We ran r2SCAN on RuPtCuSi (F4̄3m, no. 216) and found that its plasma frequency is 5.63 eV, its rms Fermi velocity is 6.93 ×10⁵ m/s and its resistivity times mean free path is 11.2 ×10⁻¹⁶ Ω m².
When BaPt₂In₅ (Immm, no. 71) is calculated with r2SCAN, the plasma frequency is 4.44 eV, the rms Fermi velocity is 8.36 ×10⁵ m/s, the resistivity times mean free path is 22.3 ×10⁻¹⁶ Ω m², the lowest plasma frequency is 3.78 eV, the highest plasma frequency is 5.04 eV and the resistivity times mean free path along best axis is 17.4 ×10⁻¹⁶ Ω m².
We ran r2SCAN on Y₂Cu₃Zn (Fmmm, no. 69) and found that its plasma frequency is 5.07 eV, its rms Fermi velocity is 5.04 ×10⁵ m/s, its resistivity times mean free path is 10.7 ×10⁻¹⁶ Ω m², its lowest plasma frequency is 4.62 eV, its highest plasma frequency is 5.39 eV and its resistivity times mean free path along best axis is 10.4 ×10⁻¹⁶ Ω m².
When Ag₂TaSe₄ (P4̄2m, no. 111) is calculated with r2SCAN+rVV10, the plasma frequency is 2.06 eV, the rms Fermi velocity is 2.41 ×10⁵ m/s, the resistivity times mean free path is 29.9 ×10⁻¹⁶ Ω m², the lowest plasma frequency is 2.05 eV, the highest plasma frequency is 2.07 eV and the resistivity times mean free path along best axis is 27.0 ×10⁻¹⁶ Ω m².
When BiAlS (C2/m, no. 12) is calculated with r2SCAN+rVV10, the plasma frequency is 3.89 eV, the rms Fermi velocity is 14.7 ×10⁵ m/s, the resistivity times mean free path is 47.6 ×10⁻¹⁶ Ω m², the lowest plasma frequency is 0.18 eV, the highest plasma frequency is 6.72 eV and the resistivity times mean free path along best axis is 15.9 ×10⁻¹⁶ Ω m².
When RhSnAs (P2₁/c, no. 14) is calculated with r2SCAN, the plasma frequency is 3.60 eV, the rms Fermi velocity is 4.81 ×10⁵ m/s, the resistivity times mean free path is 19.6 ×10⁻¹⁶ Ω m², the lowest plasma frequency is 2.70 eV, the highest plasma frequency is 4.15 eV and the resistivity times mean free path along best axis is 16.0 ×10⁻¹⁶ Ω m².
When Pd₇InBi₂As₂ (C2/m, no. 12) is calculated with r2SCAN, the plasma frequency is 4.12 eV, the rms Fermi velocity is 5.40 ×10⁵ m/s, the resistivity times mean free path is 17.3 ×10⁻¹⁶ Ω m², the lowest plasma frequency is 2.41 eV, the highest plasma frequency is 4.78 eV and the resistivity times mean free path along best axis is 13.4 ×10⁻¹⁶ Ω m².
When TbRh₂B₂C (I4/mmm, no. 139) is calculated with r2SCAN, the plasma frequency is 4.65 eV, the rms Fermi velocity is 5.41 ×10⁵ m/s, the resistivity times mean free path is 13.6 ×10⁻¹⁶ Ω m², the lowest plasma frequency is 4.34 eV, the highest plasma frequency is 4.80 eV and the resistivity times mean free path along best axis is 12.9 ×10⁻¹⁶ Ω m².
We ran r2SCAN on Hf₅In₃B (P6₃/mcm, no. 193) and found that its plasma frequency is 2.85 eV, its rms Fermi velocity is 3.69 ×10⁵ m/s, its resistivity times mean free path is 23.8 ×10⁻¹⁶ Ω m², its lowest plasma frequency is 1.48 eV, its highest plasma frequency is 4.48 eV and its resistivity times mean free path along best axis is 10.3 ×10⁻¹⁶ Ω m².
We ran r2SCAN on Sr₂NiSn₃ (Fmmm, no. 69) and found that its plasma frequency is 2.94 eV, its rms Fermi velocity is 4.49 ×10⁵ m/s, its resistivity times mean free path is 27.0 ×10⁻¹⁶ Ω m², its lowest plasma frequency is 2.04 eV, its highest plasma frequency is 3.43 eV and its resistivity times mean free path along best axis is 20.5 ×10⁻¹⁶ Ω m².
When Mg₃ZnSn₂ (Ibam, no. 72) is calculated with r2SCAN, the plasma frequency is 4.26 eV, the rms Fermi velocity is 7.54 ×10⁵ m/s, the resistivity times mean free path is 21.8 ×10⁻¹⁶ Ω m², the lowest plasma frequency is 3.45 eV, the highest plasma frequency is 5.12 eV and the resistivity times mean free path along best axis is 16.2 ×10⁻¹⁶ Ω m².
We ran r2SCAN+rVV10 on AgSc₂InTe₄ (Cmcm, no. 63) and found that its plasma frequency is 0.28 eV, its rms Fermi velocity is 1.91 ×10⁵ m/s, its lowest plasma frequency is 0.21 eV, its highest plasma frequency is 0.35 eV and its resistivity times mean free path along best axis is 862 ×10⁻¹⁶ Ω m².
When Y₃SbS₂ (P3̄m1, no. 164) is calculated with r2SCAN, the plasma frequency is 3.41 eV, the rms Fermi velocity is 5.33 ×10⁵ m/s, the resistivity times mean free path is 24.8 ×10⁻¹⁶ Ω m², the lowest plasma frequency is 2.93 eV, the highest plasma frequency is 3.63 eV and the resistivity times mean free path along best axis is 21.6 ×10⁻¹⁶ Ω m².
When ScTiFeSi2 (C2/m) is calculated with r2SCAN, the plasma frequency is 1.93 eV, the rms Fermi velocity is 1.80 ×10⁵ m/s, the resistivity times mean free path is 25.6 ×10⁻¹⁶ Ω m², the lowest plasma frequency is 1.59 eV, the highest plasma frequency is 2.17 eV and the resistivity times mean free path along best axis is 20.5 ×10⁻¹⁶ Ω m².
When Pd₃Si (I4̄, no. 82) is calculated with r2SCAN, the plasma frequency is 3.66 eV, the rms Fermi velocity is 4.18 ×10⁵ m/s, the resistivity times mean free path is 16.6 ×10⁻¹⁶ Ω m², the lowest plasma frequency is 3.53 eV, the highest plasma frequency is 3.91 eV and the resistivity times mean free path along best axis is 14.6 ×10⁻¹⁶ Ω m².
We ran r2SCAN on Pd4AgSn (C2/m) and found that its plasma frequency is 5.97 eV, its rms Fermi velocity is 7.61 ×10⁵ m/s, its resistivity times mean free path is 10.9 ×10⁻¹⁶ Ω m², its lowest plasma frequency is 5.36 eV, its highest plasma frequency is 6.25 eV and its resistivity times mean free path along best axis is 10.3 ×10⁻¹⁶ Ω m².